Computed values

According to r²SCAN, cubic vanadium nitride has a spin polarisation of the current, negative for the minority spin of 0.00 %, a lowest plasma frequency of any direction of 5.29 eV, a highest plasma frequency of any direction of 5.29 eV, a resistivity times mean free path of 6.5 10⁻¹⁶ Ω m², a resistivity times mean free path, along the best axis of 6.5 10⁻¹⁶ Ω m² and a resistivity times mean free path, along the worst axis of 6.5 10⁻¹⁶ Ω m².
At the r²SCAN level, YSbTe4 (Pccm) shows a spin polarisation of the current, negative for the minority spin of 0.00 %, a lowest plasma frequency of any direction of 0.86 eV, a highest plasma frequency of any direction of 7.31 eV, a resistivity times mean free path of 18.9 10⁻¹⁶ Ω m², a resistivity times mean free path, along the best axis of 12.4 10⁻¹⁶ Ω m² and a resistivity times mean free path, along the worst axis of 595.4 10⁻¹⁶ Ω m².
At the r²SCAN level, Tm19S24 (#12) shows a spin polarisation of the current, negative for the minority spin of 0.00 %, a lowest plasma frequency of any direction of 0.71 eV, a highest plasma frequency of any direction of 3.13 eV, a resistivity times mean free path of 43.3 10⁻¹⁶ Ω m², a resistivity times mean free path, along the best axis of 30.1 10⁻¹⁶ Ω m² and a resistivity times mean free path, along the worst axis of 335.2 10⁻¹⁶ Ω m².
According to r²SCAN, MgCu2-type dysprosium dialuminide has a spin polarisation of the current, negative for the minority spin of 0.00 %, a lowest plasma frequency of any direction of 3.64 eV, a highest plasma frequency of any direction of 3.64 eV, a resistivity times mean free path of 16.9 10⁻¹⁶ Ω m², a resistivity times mean free path, along the best axis of 16.9 10⁻¹⁶ Ω m² and a resistivity times mean free path, along the worst axis of 16.9 10⁻¹⁶ Ω m².
According to r²SCAN, Ho14Ni3Ga3 (#137) has a spin polarisation of the current, negative for the minority spin of 0.00 %.
At the r²SCAN level, Y2CoIn8 (#123) shows a spin polarisation of the current, negative for the minority spin of 0.00 %, a lowest plasma frequency of any direction of 2.82 eV, a highest plasma frequency of any direction of 4.46 eV, a resistivity times mean free path of 20.2 10⁻¹⁶ Ω m², a resistivity times mean free path, along the best axis of 16.7 10⁻¹⁶ Ω m² and a resistivity times mean free path, along the worst axis of 35.2 10⁻¹⁶ Ω m².
According to r²SCAN, Ta4CN (#12) has a spin polarisation of the current, negative for the minority spin of 0.00 %, a lowest plasma frequency of any direction of 5.21 eV, a highest plasma frequency of any direction of 5.95 eV, a resistivity times mean free path of 11.4 10⁻¹⁶ Ω m², a resistivity times mean free path, along the best axis of 10.2 10⁻¹⁶ Ω m² and a resistivity times mean free path, along the worst axis of 12.2 10⁻¹⁶ Ω m².
According to r²SCAN, ScNi2Ga (#225) has a spin polarisation of the current, negative for the minority spin of 0.00 %, a lowest plasma frequency of any direction of 5.39 eV, a highest plasma frequency of any direction of 5.39 eV, a resistivity times mean free path of 8.8 10⁻¹⁶ Ω m², a resistivity times mean free path, along the best axis of 8.8 10⁻¹⁶ Ω m² and a resistivity times mean free path, along the worst axis of 8.8 10⁻¹⁶ Ω m².
At the r²SCAN level, Pd2AsTe (P21/c) shows a spin polarisation of the current, negative for the minority spin of 0.00 %, a lowest plasma frequency of any direction of 2.51 eV, a highest plasma frequency of any direction of 4.06 eV, a resistivity times mean free path of 20.2 10⁻¹⁶ Ω m², a resistivity times mean free path, along the best axis of 13.9 10⁻¹⁶ Ω m² and a resistivity times mean free path, along the worst axis of 30.3 10⁻¹⁶ Ω m².
At the r²SCAN level, MnIr7 (#225) shows a spin polarisation of the current, negative for the minority spin of 0.00 %.